Simulation summary

We ran r2SCAN on zirconium ruthenium platinum antimonide (Zr2RuPtSb2) [I-42d, #122] and found that its maximum longitudinal piezoelectric modulus e is 0.42 C/m2, its maximum d33 over all directions is 3.0 pC/N, its largest piezoelectric shear constant d is 6.6 pC/N, its abs(dh) is 0.0 pC/N, its piezoelectric voltage constant g33 maximized over crystal orientation is 14.4 mV m/N and its largest electromechanical coupling k_t² is 0.4 %.

When Be2SnGeP4 [I-4] is calculated with r2SCAN, the maximum longitudinal piezoelectric modulus e is 0.10 C/m2, the maximum d33 over all directions is 0.7 pC/N, the largest piezoelectric shear constant d is 1.2 pC/N, the abs(dh) is 0.0 pC/N, the piezoelectric voltage constant g33 maximized over crystal orientation is 6.6 mV m/N and the largest electromechanical coupling k_t² is 0.1 %.

When barium calcium zinc phosphide (BaCaZnP2) [Cmc2_1, #36] is calculated with r2SCAN+rVV10 and r2SCAN, the maximum longitudinal piezoelectric modulus e is 1.12 C/m2, the maximum d33 over all directions is 24.0 pC/N, the largest piezoelectric shear constant d is 32.1 pC/N, the abs(dh) is 7.5 pC/N, the piezoelectric voltage constant g33 maximized over crystal orientation is 126 mV m/N and the largest electromechanical coupling k_t² is 10.4 %.

We ran r2SCAN+rVV10 and r2SCAN on orthorhombic GeS2 [Fdd2] and found that its maximum longitudinal piezoelectric modulus e is 0.09 C/m2, its maximum d33 over all directions is 3.3 pC/N, its largest piezoelectric shear constant d is 8.7 pC/N, its abs(dh) is 2.5 pC/N, its piezoelectric voltage constant g33 maximized over crystal orientation is 52.4 mV m/N and its largest electromechanical coupling k_t² is 0.4 %.

We ran r2SCAN on CsNdNb2O7 [Pmc21] and found that its maximum longitudinal piezoelectric modulus e is 1.66 C/m2, its maximum d33 over all directions is 10.1 pC/N, its largest piezoelectric shear constant d is 21.3 pC/N, its abs(dh) is 4.2 pC/N, its piezoelectric voltage constant g33 maximized over crystal orientation is 38.6 mV m/N and its largest electromechanical coupling k_t² is 5.6 %.

We ran r2SCAN on Ag2PbGeS4 [Ama2, #40] and found that its maximum longitudinal piezoelectric modulus e is 1.74 C/m2, its maximum d33 over all directions is 50.9 pC/N, its largest piezoelectric shear constant d is 113 pC/N, its abs(dh) is 41.7 pC/N, its piezoelectric voltage constant g33 maximized over crystal orientation is 150 mV m/N and its largest electromechanical coupling k_t² is 23.5 %.

We ran r2SCAN on ordered Cd0.5Zn0.5GeAs2 [I-4, #82] and found that its maximum longitudinal piezoelectric modulus e is 0.10 C/m2, its maximum d33 over all directions is 1.1 pC/N, its largest piezoelectric shear constant d is 4.4 pC/N, its abs(dh) is 0.0 pC/N, its piezoelectric voltage constant g33 maximized over crystal orientation is 7.6 mV m/N and its largest electromechanical coupling k_t² is 0.1 %.

When lanthanum silver tantalum oxide (LaAgTa2O7) [I-4m2, #119] is calculated with r2SCAN, the maximum longitudinal piezoelectric modulus e is 0.48 C/m2, the abs(dh) is 0.0 pC/N and the largest electromechanical coupling k_t² is 0.5 %.

When Y2MnO4(AsO4) [I-4m2, #119] is calculated with r2SCAN+U and HSE06, the maximum longitudinal piezoelectric modulus e is 0.13 C/m2, the maximum d33 over all directions is 0.5 pC/N, the largest piezoelectric shear constant d is 5.3 pC/N, the abs(dh) is 0.0 pC/N, the piezoelectric voltage constant g33 maximized over crystal orientation is 5.0 mV m/N and the largest electromechanical coupling k_t² is 0.1 %.

When LiFeSiO4 [Pc, #7] is calculated with r2SCAN+U and HSE06, the maximum longitudinal piezoelectric modulus e is 0.71 C/m2, the maximum d33 over all directions is 8.4 pC/N, the largest piezoelectric shear constant d is 11.9 pC/N, the abs(dh) is 2.7 pC/N, the piezoelectric voltage constant g33 maximized over crystal orientation is 129 mV m/N and the largest electromechanical coupling k_t² is 7.7 %.

When scandium zirconium oxide (Sc2Zr5O13) [R3, #146] is calculated with r2SCAN, the maximum longitudinal piezoelectric modulus e is 0.73 C/m2, the maximum d33 over all directions is 2.9 pC/N, the largest piezoelectric shear constant d is 2.7 pC/N, the abs(dh) is 1.8 pC/N, the piezoelectric voltage constant g33 maximized over crystal orientation is 9.4 mV m/N and the largest electromechanical coupling k_t² is 0.6 %.

We ran r2SCAN+U and HSE06 on BaBi3Fe3TiO12 [R3, #146] and found that its maximum longitudinal piezoelectric modulus e is 4.77 C/m2, its maximum d33 over all directions is 73.6 pC/N, its largest piezoelectric shear constant d is 146 pC/N, its abs(dh) is 28.7 pC/N, its piezoelectric voltage constant g33 maximized over crystal orientation is 105 mV m/N and its largest electromechanical coupling k_t² is 34.6 %.